First-principles data

CuZn$_{2}$GaTe$_{4}$ (space group Pc, no. 7), H interstitial / r2SCAN, against HSE06's band edges / E$_{C}$ − E$_{D}$ 0.90 eV / acceptor ionisation energy (E$_{A}$ − E$_{V}$) 0.67 eV / depth of the defect's deepest level from the nearer band edge 0.67 eV / E$_{f}$(H_i⁺, E$_{F}$ = E$_{VBM}$) 1.29 eV
Nb$_{3}$Ga$_{2}$ on top of H-terminated diamond(110) / r2SCAN with HSE06 band edges (remark: this method failed its lab check) / barrier height Φ$_{Bn}$ 4.90 eV / barrier height Φ$_{Bp}$ 0.39 eV
SrPtSn$_{3}$ (space group I4mm, no. 107) / r2SCAN / mean Bader effective charge Q$_{B}$ of Sr 1.43 e / mean Bader effective charge Q$_{B}$ of Pt -1.38 e / mean Bader effective charge Q$_{B}$ of Sn -0.02 e
Sc$_{6}$Ru$_{5}$ (space group Immm, no. 71), 99Ru Mössbauer spectrum / r2SCAN / mean IS (vs. metallic Ru) -0.04 mm/s
La$_{4}$MgAg$_{3}$ (space group Pmmm, no. 47) / r2SCAN / g(E$_{F}$) 0.84 per eV per atom
Na$_{2}$PoO$_{4}$ (space group Pbcn, no. 60) / HSE06 / computed band gap 2.30 eV
MnPd4Au3 (space group I4/mmm) / r2SCAN (remark: metallic, and in good metals electrons carry most of the heat) / carrier thermal conductivity LσT at 300 K calculated with PBEsol 180 W/m-K / B/G 3.59 / speed of longitudinal sound waves 3.98 km/s / transverse elastic wave velocity v$_{t}$ 1.79 km/s / Debye velocity 2.02 km/s / Θ$_{D}$ 240 K / amorphous limit of the lattice thermal conductivity 0.67 W/m-K
amorphous Si0.9Pr0.1O1.95 on GaN / dielectric-dependent PBE0 (remark: a learned potential made the glass; 4f levels left out) / computed electronic band gap of the insulating layer 8.872 eV
PaTiN$_{3}$ (space group Pnma, no. 62) / r2SCAN / rigidity modulus 130.2 GPa / Young's modulus of elasticity 332 GPa
V$_{4}$Ni$_{5}$ (space group I4/mmm, no. 139) / r2SCAN / formation enthalpy -0.13 eV per atom
ZrFe$_{2}$Zn$_{20}$ (space group Fd$\bar{3}$m, no. 227) / r2SCAN / V/N 14.2 Å³ per atom
PaGeV2O8 (space group Cmm2) / r2SCAN+U / E above hull 107 meV/atom / ρ 6.64 g/cm3 / formation enthalpy with spin-orbit coupling -2.692 eV per atom